First-principles data

Task: estimate the r²SCAN result for InGaSb2 in Cm.
Answer: volume of the conventional unit cell 511.3 Å³ and number of formula units Z 4